Simulation summary

- BNH5Br [Cmc21]: MS0 median optical transition energy 10.37 eV